compound & symmetry & method & E$_f$ [eV atom⁻¹] \\
\hline
NbIBr & #216 & r2SCAN & -0.75 \\